Simulation summary

PBE+D3(BJ) gives an atomically thin sheet of SnCuO2 in #99 (2-layer) a cleaving energy of 0.43 J/m^2.

PBE+D3(BJ) predicts that a sheet of InGaS2 in R3m (3 layers) has a cleaving energy of 0.31 J/m^2.